Crystal; Space group; Functional; Bulk modulus [GPa]
FePd2O6; P-31m; r²SCAN+rVV10; 76
V2WGe2Si4; C222; PET-MAD-S 1.6 (machine-learned potential); 175
RbAlTi3O8; Cm; DFT (r2SCAN); 154
Sc3Ni2PdSn3; P-62m; DFT (r2SCAN); 114
Mg4Au5Sb; P4/mmm; DFT (r2SCAN); 89
Gd3Y13O24; P1; DFT (r2SCAN); 147
RuRhGa2; Fm-3m; DFT (r2SCAN); 222
Na2BeSe2; P-4m2; DFT (r2SCAN); 45
Ta2Ni2Zn; P4/mbm; DFT (r2SCAN); 209
TaVO4; I4_1md; r²SCAN+rVV10; 237
Sr3Au2Zn2Sb4; P-3m1; r²SCAN+rVV10; 54
Zr4BN3; Pm-3m; DFT (r2SCAN); 235